Calculated properties

[r²SCAN] MgAu6Zn6 (space group P6/mmm): ρ × λ (worst axis) = 14.0 ×10⁻¹⁶ Ω m²
[r²SCAN] Nb3Mn8Fe (space group P3m1): ρ × λ (worst axis) = 59.7 ×10⁻¹⁶ Ω m²
[r2SCAN+rVV10] La6AsSe3S2 (space group C2/m): ρ × λ (worst axis) = 28.4 ×10⁻¹⁶ Ω m²
[r²SCAN] CaCu6Ga4 (space group P-6m2): ρ × λ (worst axis) = 13.7 ×10⁻¹⁶ Ω m²
[r²SCAN] ZrNiPd (space group C2/m): ρ × λ (worst axis) = 22.1 ×10⁻¹⁶ Ω m²
[r²SCAN] TiTa6Sn (space group Amm2): ρ × λ (worst axis) = 16.1 ×10⁻¹⁶ Ω m², current spin polarisation P = 2 %
[r²SCAN] CaAu3 (space group P63/mmc): ρ × λ (worst axis) = 13.3 ×10⁻¹⁶ Ω m²
[r²SCAN] Ba2CaGa2 (space group R-3m): ρ × λ (worst axis) = 50.5 ×10⁻¹⁶ Ω m²
[r²SCAN] Sr2NiPd2 (space group Immm): ρ × λ (worst axis) = 41.5 ×10⁻¹⁶ Ω m²
[r²SCAN] V3C (space group Pnma): ρ × λ (worst axis) = 24.2 ×10⁻¹⁶ Ω m²
[r²SCAN] LaCu2Al10 (space group Fmmm): ρ × λ (worst axis) = 16.8 ×10⁻¹⁶ Ω m²
[r2SCAN+rVV10] La2MgN (space group Imma): ρ × λ (worst axis) = 29.6 ×10⁻¹⁶ Ω m², current spin polarisation P = 0.0 %
[r²SCAN] PrAlSi2 (space group P-3m1): ρ × λ (worst axis) = 94.1 ×10⁻¹⁶ Ω m²
[r²SCAN] Gd5Pd2O12 (space group C2/m): ρ × λ (worst axis) = 207 ×10⁻¹⁶ Ω m², current spin polarisation P = 100 %
[r²SCAN] TaRh2Au (space group Pmmn): ρ × λ (worst axis) = 22.3 ×10⁻¹⁶ Ω m²
[r²SCAN] Sc2CuGa2 (space group C2/m): ρ × λ (worst axis) = 33.3 ×10⁻¹⁶ Ω m²
[r²SCAN] Pd5AgSb (space group P4/mmm): ρ × λ (worst axis) = 13.2 ×10⁻¹⁶ Ω m²
[r²SCAN] GdAuSn (space group P6_3mc): ρ × λ (worst axis) = 139 ×10⁻¹⁶ Ω m²
[r²SCAN] LaCoSiN (space group P4/nmm): ρ × λ (worst axis) = 19.9 ×10⁻¹⁶ Ω m²
[r²SCAN] TaCo2B (space group P2_1/c): ρ × λ (worst axis) = 70.1 ×10⁻¹⁶ Ω m²
[r²SCAN] CrMn3Rh12 (space group P4/mmm): ρ × λ (worst axis) = 12.3 ×10⁻¹⁶ Ω m², current spin polarisation P = 3 %
[r²SCAN] DyIrGe2 (space group Immm): ρ × λ (worst axis) = 52.7 ×10⁻¹⁶ Ω m²
[r2SCAN+rVV10] La8SnSb3Te4 (space group R-3m): ρ × λ (worst axis) = 26.5 ×10⁻¹⁶ Ω m²
[r²SCAN] PdVS2 (space group R-3m): ρ × λ (worst axis) = 40.7 ×10⁻¹⁶ Ω m²